First-principles data

NiIn-based alloy with site fractions of 6/12 Ag on the Ni sublattice and 4/12 Zn on the In sublattice by r²SCAN (remark: it fails the test of stability) -> excess volume relative to the pure elements 1.16 %, Δ_fH -0.0620 eV/atom, signed distance to the convex hull of competing phases (negative if stable) 0.1008 eV/atom
Pd3Bi with Au on 12 of 24 Pd sites and Pb on 4 of 8 Bi sites by r²SCAN (remark: it fails the test of stability) -> excess volume relative to the pure elements -9.71 %, Δ_fH -0.142 eV/atom, signed distance to the convex hull of competing phases (negative if stable) 0.051 eV/atom
Co2Zn11(s) by r²SCAN -> excess volume relative to the pure elements -4.39 %, Δ_fH -87.8 kJ/mol, signed distance to the convex hull of competing phases (negative if stable) -32 kJ/mol, Young's modulus E 149 GPa, bulk modulus B 115 GPa, shear modulus 58 GPa
AuSn2-based alloy with site fractions of 3/8 Pt on the Au sublattice and 5/16 Ga on the Sn sublattice by r²SCAN (remark: it fails the test of stability) -> excess volume relative to the pure elements 1.15 %, Δ_fH -0.2780 eV/atom, signed distance to the convex hull of competing phases (negative if stable) 0.0586 eV/atom
AuIn2 by r²SCAN -> excess volume relative to the pure elements 1.14 %, Δ_fH -90.3 kJ/mol, signed distance to the convex hull of competing phases (negative if stable) -57 kJ/mol, Young's modulus E 62.7 GPa, bulk modulus B 67 GPa, shear modulus 23 GPa
Cu10Sn3 with Bi substituted for 2 of the 6 Sn atoms by r²SCAN (remark: it fails the test of stability) -> excess volume relative to the pure elements -9.36 %, Δ_fH 0.0860 eV/atom, signed distance to the convex hull of competing phases (negative if stable) 0.102 eV/atom
Ni3Al4 with Pd substituted for 7 of the 24 Ni atoms by r²SCAN -> excess volume relative to the pure elements -3.40 %, Δ_fH -0.690 eV/atom, signed distance to the convex hull of competing phases (negative if stable) 0.026 eV/atom
Au2Al-based alloy with site fractions of 5/16 Ag on the Au sublattice and 4/8 Zn on the Al sublattice by r²SCAN -> excess volume relative to the pure elements -2.02 %, Δ_fH -0.2211 eV/atom, signed distance to the convex hull of competing phases (negative if stable) 0.0054 eV/atom
Ni2Al3 with Sb substituted for 6 of the 12 Al atoms by r²SCAN (remark: it fails the test of stability) -> excess volume relative to the pure elements -7.59 %, Δ_fH -0.321 eV/atom, signed distance to the convex hull of competing phases (negative if stable) 0.15 eV/atom
AgIn2 with Pb substituted for 4 of the 16 In atoms by r²SCAN -> excess volume relative to the pure elements -2.96 %, Δ_fH -0.0168 eV/atom, signed distance to the convex hull of competing phases (negative if stable) 0.022 eV/atom
Cu6Sn5-based alloy with site fractions of 6/12 Co on the Cu sublattice and 4/10 Bi on the Sn sublattice by r²SCAN (remark: it fails the test of stability) -> excess volume relative to the pure elements -11.3 %, Δ_fH 0.0788 eV/atom, signed distance to the convex hull of competing phases (negative if stable) 0.10 eV/atom
CuAl with Co substituted for 2 of the 10 Cu atoms by r²SCAN -> excess volume relative to the pure elements -1.70 %, Δ_fH -0.280 eV/atom, signed distance to the convex hull of competing phases (negative if stable) 0.020 eV/atom
PdSn(s) by r²SCAN -> excess volume relative to the pure elements -8.48 %, Δ_fH -111.0 kJ/mol, signed distance to the convex hull of competing phases (negative if stable) -14.6 kJ/mol
Ni2Al3 with Au substituted for 1 of the 8 Ni atoms by r²SCAN -> excess volume relative to the pure elements -0.882 %, Δ_fH -0.607 eV/atom, signed distance to the convex hull of competing phases (negative if stable) 0.015 eV/atom
Cu10Sn3 with Fe on 2 of 20 Cu sites and Bi on 2 of 6 Sn sites by r²SCAN (remark: it fails the test of stability) -> excess volume relative to the pure elements -9.25 %, Δ_fH 0.1307 eV/atom, signed distance to the convex hull of competing phases (negative if stable) 0.1466 eV/atom
NiGa by r²SCAN -> excess volume relative to the pure elements -19.8 %, Δ_fH -69.6 kJ/mol, signed distance to the convex hull of competing phases (negative if stable) 7.6 kJ/mol